DFT results

We ran BEEF-vdW on Cu₆MnWSe₈ in P4̄m2, no. 115 and found that its highest spin magnetic moment among all atomic sites is 3.169 Bohr magnetons.
We ran PBEsol on NiCN₂ (nickel carbodiimide) in Cmcm, no. 63 and found that its highest spin magnetic moment among all atomic sites is 1.038 Bohr magnetons.
When neutral antisite bismuth on the sulfur sublattice in KBiS₂ (potassium bismuth sulfide) in P3̄m1, no. 164 (calculated in a cell of 36 atoms) is calculated with PBEsol, the highest spin magnetic moment among all atomic sites is 0.149 Bohr magnetons.
We ran LDA on rutile molybdenum dioxide and found that its highest spin magnetic moment among all atomic sites is 0.000 Bohr magnetons.
We ran r2SCAN+SOC on rhombohedral FeF3 in R-3c (remark: not the ground state) and found that its highest spin magnetic moment among all atomic sites is 4.342 Bohr magnetons and its highest atom-resolved orbital moment mL in absolute value is 0.009 Bohr magnetons. As measured, FeF3 (R-3c) has an ordered moment of 4.45 μB (rhombohedral, for Fe, neutron diffraction).
When a neutral oxygen vacancy in CaRu₂O₆ in P3̄1m, no. 162 (calculated in a cell of 27 atoms) is calculated with r²SCAN (remark: doubtful: differences from other cells or methods may come from unequal k-meshes, smearings or other settings), the highest spin magnetic moment among all atomic sites is 1.657 Bohr magnetons.